Computed values

crystal; space group; theory; volume of the conventional unit cell [Å³]; number of formula units Z
ScPt7; Fm-3m; r2SCAN meta-GGA; 497.6; 4